Simulation summary

crystal & symmetry & functional & remark & lowest photon energy with direct absorption coefficient α$_{dir}$ ≥ 1 μm⁻¹ [eV] & computed optical absorption onset relative to E$_{g}$ [eV] & lowest photon energy with direct absorption coefficient α$_{dir}$ ≥ 10 μm⁻¹ [eV] & direct contribution to the absorption coefficient at 589 nm [per μm] & ideal PCE at 0.5 μm absorber thickness (direct transitions only) [%] \\
\hline
AgHI2 & Pccm & r2SCAN shifted to the HSE06 gap with spin–orbit coupling & - & 3.56 & 0.19 & 4.25 & 0.00 & 1.3 \\
K2NaNbOF5 & I4mm & r2SCAN shifted to the HSE06 gap & - & 3.72 & 0.44 & 7.79 & 0.00 & 0.4 \\
rubidium silver thorium chloride RbAgThCl$_{6}$ & P$\bar{3}$1c & r2SCAN+rVV10 shifted to the HSE06 gap & - & 5.31 & 0.02 & 5.49 & 0.00 & 0.0 \\
sodium silver iron chloride NaAgFeCl$_{4}$ & I2$_{1}$2$_{1}$2$_{1}$ & r2SCAN+U shifted to the HSE06 gap & - & 3.60 & 0.08 & 4.04 & 0.00 & 0.7 \\
sodium gold iodide NaAuI$_{2}$ & R$\bar{3}$m & r2SCAN shifted to the HSE06 gap with spin–orbit coupling & - & 3.94 & 0.83 & 4.56 & 0.00 & 0.4 \\
HgNO$_{2}$ & P2$_{1}$/c & r2SCAN+rVV10 shifted to the HSE06 gap & - & 3.44 & 0.24 & 3.61 & 0.00 & 1.6 \\
C$_{4}$H$_{8}$CrO$_{5}$ & C2/c & r2SCAN+U+rVV10 shifted to the HSE06 gap & - & 5.11 & 0.88 & 5.20 & 0.00 & 0.0 \\
Ba3Dy2O5Cl2 & I4/mmm & r2SCAN shifted to the HSE06 gap & 4f levels left out & 5.86 & 0.78 & 6.34 & 0.00 & 0.0 \\
CoNb$_{3}$(PO$_{4}$)$_{6}$ & P1 & r2SCAN+U shifted to the HSE06 gap & - & 3.35 & 0.03 & 3.91 & 0.00 & 2.0 \\
C$_{16}$H$_{22}$CuN$_{4}$O$_{10}$ & P$\bar{1}$ & r2SCAN+rVV10 shifted to the HSE06 gap & - & 4.02 & 0.12 & 5.03 & 0.00 & 0.0 \\
C18H10N2SSe & Pmn21 & r2SCAN+rVV10 shifted to the HSE06 gap & - & 2.93 & 0.03 & 3.34 & 0.00 & 5.2 \\
sodium calcium lanthanum hydride NaCaLaH$_{6}$ & P3 & r2SCAN shifted to the HSE06 gap & - & 4.49 & 0.37 & 4.64 & 0.00 & 0.0 \\
(H$_{3}$O)NO$_{3}$ & Pna2$_{1}$ & r2SCAN+rVV10 shifted to the HSE06 gap & - & 5.96 & 0.05 & 6.69 & 0.00 & 0.0 \\
C10H6CuN4O4 & P21/c & r2SCAN+rVV10 shifted to the HSE06 gap & - & 4.14 & 0.48 & 4.51 & 0.00 & 0.0 \\
PbMgMn2Cl8 & P2/m & r2SCAN+U+rVV10 shifted to the HSE06 gap & - & 4.90 & 0.20 & 5.11 & 0.00 & 0.0 \\
NdAgP$_{4}$O$_{12}$ & P2$_{1}$/c & r2SCAN shifted to the HSE06 gap & 4f levels left out & 6.98 & 1.25 & 8.16 & 0.00 & 0.0 \\